Simulation summary

Q: What does PBEsol give for the yttrium indium aluminum nitride Y$_{2}$InAlN$_{4}$ [C2/m]?
A: The unit cell volume is 197.5 Å³, the number of formula units Z is 2 and the volume per atom is 12.34 Å³.

Task: estimate the WC result for the Co-Ru-Ag-Cd compound CoRu$_{3}$AgCd$_{3}$ [P4mm] (remark: doubtful).
Answer: unit cell volume 125.2 Å³ and number of formula units Z 1

Task: estimate the PET-OMat-S (machine-learned potential) result for kalininite (zinc thiochromite).
Answer: cell volume 1011 Å³ and number of atoms in the cell 56

Task: estimate the PBEsol result for the Sr-La-Ni compound Sr$_{2}$LaNi [P4mm].
Answer: unit-cell volume 132.9 Å³, number of formula units Z 1 and volume per atom 33.22 Å³

Q: What does PBEsol give for L12 Cu$_{3}$Pd?
A: The conventional cell volume (Z = 1) is 48.89 Å³ and the volume per atom is 12.22 Å³.

Task: estimate the r²SCAN result for Hf$_{3}$Si$_{3}$P$_{8}$ [C2].
Answer: volume of the conventional unit cell 560.4 Å³ and number of atoms in the cell 28

Q: What does PBE give for copper chromite [Fd$\bar{3}$m]?
A: The unit cell volume (Z = 8) is 586.7 Å³.

Task: estimate the HSE06 result for Ni6Au2SnPb11 [Pm].
Answer: cell volume V (20 atoms) 443.4 Å³

Q: What does r2SCAN-L give for the strontium tungsten selenide SrW$_{2}$Se$_{6}$ [C2/m]?
A: The conventional cell volume is 491.1 Å³, the number of formula units Z is 2 and the volume per atom is 27.28 Å³.

Q: What does r²SCAN give for the titanium vanadium carbide TiV$_{2}$C [P4/nmm]?
A: The cell volume V is 97.76 Å³, the number of atoms in the cell is 8 and the volume per atom is 12.22 Å³.

Task: estimate the r2SCAN+rVV10 result for the potassium barium cadmium phosphide K$_{2}$BaCdP$_{2}$ [Pmc2$_{1}$].
Answer: volume of the conventional unit cell 339.0 Å³ and number of formula units Z 2

Task: estimate the rigid-ion Morse (force field) result for ordered Sn$_{0.25}$Si$_{0.75}$O$_{2}$ [C2].
Answer: unit-cell volume 354.5 Å³, number of atoms in the cell 24 and volume per atom 14.77 Å³

Q: What does PBE give for hcp zinc?
A: The cell volume V (2 atoms) is 29.88 Å³.

Task: estimate the r2SCAN+rVV10 result for SrRuB [P4/nmm].
Answer: conventional cell volume 141.2 Å³ and number of atoms in the cell 6

Q: What does r²SCAN give for Ba2HfZrF12 [C222]?
A: The unit-cell volume is 473.9 Å³ and the number of formula units Z is 2.

Q: What does PET-OMAD-S (machine-learned potential) give for Ti$_{4}$SiC$_{2}$S [P$\bar{6}$m2]?
A: The cell volume V is 98.82 Å³ and the number of formula units Z is 1.

Q: What does PET-OMat-S (machine-learned potential) give for Sn4GeTe5 [I4/mmm]?
A: The cell volume V is 635.6 Å³, the number of formula units Z is 2 and the volume per atom is 31.78 Å³.

Q: What does PET-OMat-S+D3(BJ) (machine-learned potential) give for the indium aluminum antimonide InAl$_{2}$Sb$_{3}$ [I$\bar{4}$m2]?
A: The conventional cell volume is 371.4 Å³ and the number of atoms in the cell is 12.

Q: What does PBE give for CSi$_{9}$ [Cm]?
A: The cell volume (Z = 2) is 362.4 Å³.

Task: estimate the r2SCAN+rVV10 result for the tin iridium oxide SnIrO$_{4}$ [P2/m].
Answer: conventional cell volume (Z = 3) 203.0 Å³

Task: estimate the HSE06 result for y-yttrium disilicate.
Answer: cell volume V 283.1 Å³, number of atoms in the cell 22 and volume per atom 12.87 Å³

Task: estimate the r²SCAN result for the cesium thallium iodide CsTl$_{3}$I$_{4}$ [R$\bar{3}$m].
Answer: volume of the conventional unit cell (hexagonal axes) 1133 Å³ and number of atoms in the cell 24

Task: estimate the r²SCAN result for Sn2Si3 [C2/m].
Answer: conventional cell volume 507.2 Å³ and number of atoms in the cell 20

Q: What does r²SCAN give for the potassium manganese iron arsenide K$_{2}$Mn$_{3}$FeAs$_{4}$ [P4$_{2}$/mcm]?
A: The unit cell volume (Z = 2) is 456.8 Å³ and the volume per atom is 22.84 Å³.